Computed values

With r²SCAN+rVV10 with HSE06 band edges, we obtain for Pnma TlAgTe(001) grown on Fd-3m Si(111) a ΔEv (TlAgTe relative to Si) of 0.0289 eV and a ΔEc (TlAgTe relative to Si) of -0.207 eV.
With MS2, we obtain for ordered Al0.75Ga0.25O (#5) (-2% biaxial strain in the (001) plane) a harmonic mean of the directional hole effective masses of 1.024 m₀.